Computed values

| crystal | space group | theory | formation energy per atom [eV/atom] |
|---|---|---|---|
| SrGa7 | C2/m | DFT-r2SCAN | -0.16 |